Simulation summary

Q: What does PBE+D3(BJ) give for hcp Cd (P63/mmc)?
A: The unit cell volume (2 atoms) is 42.79 Å³.

Task: estimate the SevenNet-l3i5 (machine-learned potential) result for trigonal TiCo2As2 (P-3m1).
Answer: cell volume V (Z = 1) 73.83 Å³

Q: What does DFT-PBEsol give for hexagonal Nd2O3?
A: The volume of the unit cell (Z = 1) is 72.43 Å³.

Task: estimate the OFR2 result for C15 HfCr2.
Answer: unit cell volume (24 atoms) 346.8 Å³ and volume per atom 14.45 Å³